At the r²SCAN level, the MgIn$_2$Sn(100) surface in P4mm, no. 99 (terminated by MgIn over InSn and, on the other side, terminated by InSn over MgIn) shows a γ$_{avg}$ of 0.49 J/m2 and a half the trace of the mean surface stress tensor (tensile positive) of 0.5 N/m.